monoclinic Cs2 Cu3 F12 Fe1 (#12)
functional: r2SCAN+U
μ_0M: 0.13 T
spin polarization at the Fermi level: 81 %

monoclinic Br4 Cl3 F1 Tl8 (#12)
functional: r2SCAN+rVV10
energy above hull (E_hull): 59 meV atom⁻¹
energy of cohesion: 2.96 eV per atom
ρ_calc: 6.66 g/cm^3
formation energy E_f calculated with spin–orbit coupling (SOC): -1.023 eV per atom

CaNi2Zn2 (I4/mmm)
functional: r2SCAN
remark: metallic, and in good metals electrons carry most of the heat
Pugh's ductility index (B/G): 3.10
longitudinal speed of sound: 4.58 km/s
transverse sound velocity: 2.17 km/s
mean sound velocity v_m: 2.45 km/s
Debye temperature (Θ_D): 288 K
lower limit of lattice thermal conductivity: 0.77 W/(m·K)

Ba4BiInO8 (Cmmm)
functional: r2SCAN
formation enthalpy: -2.4 eV per atom

tetragonal Ge1 Mg2 Sn1 Sr1 (#107)
functional: r2SCAN
elastic constant C11: 95.7 GPa
elastic constant C12: 12.7 GPa
elastic constant C13: 27.4 GPa
elastic constant C33: 90.6 GPa
elastic constant C44: 25.8 GPa
elastic constant C66: 22.9 GPa

orthorhombic Pr2 S5 Sn1 (#55), evaluated at temperature T = 300 K
functional: r2SCAN
lattice thermal conductivity κ_L of an individual 100 nm crystallite along the a axis: 1.2 W/(m·K)
κ_L along b in a single 100 nm grain: 1.6 W/(m·K)
intragranular κ_lat along the c axis (grain size 100 nm): 2.7 W/(m·K)

double perovskite La2MgPtO6
functional: r2SCAN
formation enthalpy: -2.8 eV per atom

orthorhombic Al3 Au1 Sc2 (#25)
functional: r2SCAN
imaginary part of the interband dielectric function at 3 eV: 13
imaginary part of the interband dielectric function at 5 eV: 9.4

monoclinic Br6 Ca1 Hg2 (#15)
functional: r2SCAN+rVV10
energy above hull (E_hull): 50 meV atom⁻¹
energy of cohesion: 2.48 eV per atom
ρ_calc: 5.25 g/cm^3
formation energy E_f calculated with spin–orbit coupling (SOC): -1.076 eV per atom

monoclinic Ga4 Pt2 Sc3 (#12)
functional: r2SCAN
K_0: 122 GPa

monoclinic Ag1 F6 O2 S1 Sb1 (#14)
functional: r2SCAN shifted to the HSE06 gap
n (λ = 589 nm, E at 4° to a): 1.52
RI at 589 nm (along b): 1.56
n(589 nm) nearly ⊥ ab: 1.64

cubic Cd3 Cs4 F12 Na1 (#229)
functional: r2SCAN
mean Bader basin volume V_Bader of Cs: 31.8 Å³
mean Bader basin volume V_Bader of Na: 8.3 Å³
mean Bader basin volume V_Bader of Cd: 13.4 Å³
mean Bader basin volume V_Bader of F: 15.1 Å³

orthorhombic B3 Co1 V1 (#63)
functional: r2SCAN
Drude plasma frequency: 3.63 eV
v_F,rms: 3.39 ×10⁵ m/s
ρλ: 13.8 ×10⁻¹⁶ Ω m²
ω_p,min: 2.70 eV
largest principal plasma frequency: 4.11 eV
product of bulk resistivity and mean free path (ρ_0λ) along the optimal axis: 10.6 ×10⁻¹⁶ Ω m²

non-crystalline As21Sb16Te13Se50 (at.%)
functional: r2SCAN+rVV10
remark: a learned potential made the glass
density d: 4.99 g/cm^3

K2LiVSe4 (Fddd)
functional: HSE06
computed band gap E_g: 2.0 eV

AgZn2AlTe4 (I-42m)
functional: AMSET (on r2SCAN's bands)
μ_n (photodiode): 604.5 cm² V⁻¹ s⁻¹
hole drift mobility in the photodiode: 72.2 cm² V⁻¹ s⁻¹